Computed values

We ran r2SCAN with HSE06 band edges on N$_{O}$ in scheelite GeO$_4$Zr and found that its zero phonon line (electron capture at charge 0) is 3.44 eV, its mean phonon energy (electron capture at charge 0) is 55 meV and its emission peak if radiative (electron capture at charge 0) is 2.29 eV. When vanadium on the C site in 4H-CSi (on the 2a site, fractional coordinates 0, 0, 0.19) is calculated with HSE, the zero phonon line (hole capture at charge 0) is 1.82 eV, the relaxation energy (hole capture at charge 0) is 0.31 eV, the mean phonon energy (hole capture at charge 0) is 80 meV, the lower bound on the Huang Rhys factor (hole capture at charge 0) is 3.8 and the classical barrier to nonradiative capture (hole capture at charge 0) is 1.85 eV. We ran r2SCAN+rVV10 with HSE06 band edges on Se$_{i}$ in CdSe (P6$_3$mc, No. 186) and found that its zero phonon line (electron capture at charge +1) is 1.20 eV, its relaxation energy (electron capture at charge +1) is 0.28 eV, its mean phonon energy (electron capture at charge +1) is 20 meV, its lower bound on the Huang Rhys factor (electron capture at charge +1) is 14.0, its classical barrier to nonradiative capture (electron capture at charge +1) is 0.76 eV and its emission peak if radiative (electron capture at charge +1) is 0.92 eV. When Nb on Zr's site in Zr3Sn2Se8 (C2/m) (site 4h at 0 0.26 0.5) is calculated with r2SCAN+rVV10 with HSE06 band edges, the zero phonon line (hole capture at charge 0) is 0.47 eV, the relaxation energy (hole capture at charge 0) is 0.24 eV, the mean phonon energy (hole capture at charge 0) is 19 meV, the lower bound on the Huang Rhys factor (hole capture at charge 0) is 12.6 and the classical barrier to nonradiative capture (hole capture at charge 0) is 0.05 eV.